Simulation summary

CaTi2O5 [Pbam], interstitial Ca / HSE06 (remark: further charges may be stable) / (2+/+) charge transition level above the VBM: 3.77 eV / (2+/+) charge transition level below the CBM: 0.53 eV
Ba2NiZn4 [I4/mmm] / r²SCAN / B0: 36 GPa
PZT 50/50 (Pb₂ZrTiO₆) [No. 99], Al_Zr, at the allowed chemical potentials that minimize its formation energy / r²SCAN with HSE06 band edges / defect formation energy at mid-gap: 0.29 eV
Ru₃Nb₂La [No. 123], (100)-plane biaxial strain: +2.4% / r²SCAN / volume per atom: 18.6 Å3/atom
Al₄BaO₇ [No. 62], Si_Al, position 8d, fractional coordinates 0.09, 0.63, 0.29, growth limit with the lowest E_form for this defect / r²SCAN with HSE06 band edges (remark: further charges may be stable) / defect formation energy at mid-gap: -1.30 eV
PrCuPb [P63/mmc], (11-24) surface, ending in PrCuPb over PrCuPb / r²SCAN / Δz of surface Cu (positive away from the slab center): -0.67 Å / Δz of surface Pb (positive away from the slab center): 0.07 Å / Δz of surface Pr (positive away from the slab center): -0.15 Å
Nb3Mn8Fe [P3m1] / r²SCAN / Vzz(Fe): -1.72 ×10²¹ V/m² / EFG asymmetry parameter η at the Fe site: 0.46
IGZO (InGaZnO₄) [No. 10], Vac_Ga–N_O center, atomically ordered alloy / r²SCAN (remark: the host may rearrange around N_O–v_Ga(+4); N_O–v_Ga(+4) may not be converged; the host may rearrange around N_O–v_Ga(+2)) / (4+/2+) charge transition level above the VBM: 0.10 eV
Re₂Lu₅O₁₂ [No. 12] / r²SCAN / largest sphere-integrated spin magnetic moment: 0.23 Bohr magnetons
AlCuPt₂Co₂ [No. 99] / GGA-PBEsol / density of electronic states g(E) within roughly 0.2 eV on either side of the Fermi level: 0.802 states/eV per atom / electron spin polarization in an energy window around EF: -39.51 % / arithmetic mean of the Voigt and Reuss shear moduli: 89.34 GPa / Hill-averaged Young's modulus: 234.6 GPa / C11: 360.3 GPa / C12: 112.9 GPa
Ag₃Ca [No. 194] / r²SCAN / R at λ = 450 nm: 79 % / R at λ = 550 nm: 87 % / R at λ = 633 nm: 89 % / R at λ = 650 nm: 89 %
Im-3m Ta(110) on Fm-3m NbC(100) / r²SCAN+rVV10 / work of separation per unit area: 4.52 J/m² / smallest cross-interface atomic separation: 2.17 Å / work function of the film minus that of the substrate: 1.25 eV
rhombohedral bismuth iodide / r²SCANh / formation energy from the elements: -0.54 eV atom⁻¹ [experiment: formation enthalpy -151 kJ/mol (298 K)]
In2TiTa2S6 [C2/m] / r²SCAN / ħω_p (intraband, unscreened): 2.38 eV / minimum Drude plasma frequency over polarization directions: 1.62 eV / lowest plasmon excitation energy: 19.27 eV / solar absorptivity of the opaque material: 61 % / T_vis of a 10 nm film: 46 % / width of the photon-energy range with hyperbolic dispersion: 0.15 eV
KRb₃Cs₂Cl₆ [No. 12] / r²SCAN+rVV10 / electron occupation of the 5p subshell per cesium atom: 6.0 / mean energy of the filled cesium 5p states measured from the valence band edge: -5.75 eV / electron occupation of the 4p subshell per rubidium atom: 6.0 / mean energy of the filled rubidium 4p states measured from the valence band edge: -8.19 eV / electron occupation of the 3p subshell per potassium atom: 6.0 / mean energy of the filled potassium 3p states measured from the valence band edge: -11.07 eV
phenakite-type dilithium molybdate, hole carriers / HSE06 with spin–orbit coupling (remark: The holes are so heavy that they may hop rather than move in bands, which the calculation assumes) / maximum PF/τ at 300 K: 5.5 ×10¹⁰ W/(m K² s) / maximum PF/τ at 600 K: 4.9 ×10¹⁰ W/(m K² s) / maximum PF/τ at 900 K: 4.4 ×10¹⁰ W/(m K² s)
Fe3Ir2PdNi6 [Pmm2], -1.2% biaxial strain in the (001) plane / GGA-PBEsol / a-axis length: 3.544 Å / b-axis lattice constant: 3.572 Å / cell length c: 10.96 Å / density: 12.09 g/cc / ⟨dNN⟩: 2.498 Å / shortest Ni–X distance (X in the first shell): 2.451 Å
MoMgF₆ [No. 225] / r²SCAN / density: 3.226 g/cc / ⟨dNN⟩: 1.959 Å / a-axis length: 7.842 Å / average Mo-site bond length (6 nearest neighbors): 1.958 Å
Mo₄Nb (40-1) surface [No. 12], Mo4Nb termination above Mo4Nb / r²SCAN / work function Φ: 4.48 eV
lanthanum oxysulfate (La₂O₂(SO₄)) [No. 15], Hᵢ / r²SCAN with HSE06 band edges / (+/−) charge transition level above the VBM: 4.32 eV / (+/−) charge transition level below the CBM: 2.48 eV
AlInScN₃ [No. 15] / PET-OMat-S (machine-learned potential) / arithmetic mean of the Voigt and Reuss shear moduli: 119.2 GPa / Hill-averaged Young's modulus: 297.8 GPa / VRH Poisson's ratio: 0.249 / longitudinal wave speed cL in a polycrystal: 7.894 km s⁻¹ / polycrystalline transverse sound velocity: 4.566 km s⁻¹ / θD from elastic constants: 677.0 K
cadmium diarsenide (CdAs₂) [No. 98], mobile electrons / PBEsol on HSE06 bands with spin–orbit coupling / transport effective mass along the a axis at 300 K: 0.50 m_0 / m*_cond (∥ c, 300 K): 0.11 m_0
Ba₂YbB₂O₆Cl [No. 11], temp. 600 K / r²SCAN / median phonon mean free path for heat conduction: 8.7 nm / median vg of heat-carrying phonons: 2.1 km s⁻¹ / median phonon lifetime (heat-carrying modes): 3.1 ps
NpCdLi₂F₈ [No. 82] / r²SCAN / Li–F nearest-neighbor distance: 1.90 Å / Np–F nearest-neighbor distance: 2.26 Å / Cd–F nearest-neighbor distance: 2.32 Å
Zn₃Mg₂S₄Se [No. 44] / r²SCAN+rVV10 / formation energy from the elements: -1.23 eV atom⁻¹
VS2 [Cmce] / r²SCAN+D3(BJ) / density of electronic states g(E) within roughly 0.4 eV on either side of the Fermi level: 0.270 states/eV per atom / electron spin polarization in an energy window around EF: -55.82 % / largest atomic spin magnetic moment: 1.002 Bohr magnetons
Pd₂HoGe [No. 62] / r²SCAN / Ho 5d PDOS at EF (states/eV/Ho atom): 0.38 / Pd 4d PDOS at EF (states/eV/Pd atom): 0.15 / Ge 4s PDOS at EF (states/eV/Ge atom): 0.016 / Ge 4p PDOS at EF (states/eV/Ge atom): 0.33
Eu2NH [R-3m] / r²SCAN / ħω_p (intraband, unscreened): 1.29 eV / minimum Drude plasma frequency over polarization directions: 0.89 eV / lowest plasmon excitation energy: 11.95 eV / solar absorptivity of the opaque material: 73 % / T_vis of a 10 nm film: 81 % / width of the photon-energy range with hyperbolic dispersion: 0.00 eV
AlMnAu₂ [No. 123] / r²SCAN / avg. Bader vol. (Au): 22.8 Å³ / avg. Bader vol. (Mn): 11.0 Å³ / avg. Bader vol. (Al): 7.8 Å³
LiSbF4 [P213], (110) surface, ending in SbF over F / r²SCAN / surface energy per unit area: 0.36 J/m²
La0.25Y0.75NbO4 [C2/c], random alloy / r²SCAN / volume per atom: 12.7 Å3/atom
SnFe₃Sc₂ [No. 194] / r²SCAN / first-neighbor distance r(Fe–Fe): 2.40 Å / Fe–Sn nearest-neighbor distance: 2.67 Å / Sc–Fe nearest-neighbor distance: 3.02 Å